{"compound": "Zr3TiN4", "space_group": "R-3m, #166", "method": "r²SCAN", "critical temperature Tc (Coulomb pseudopotential μ* = 0.10) [K]": 16, "critical temperature Tc (Coulomb pseudopotential μ* = 0.16) [K]": 10}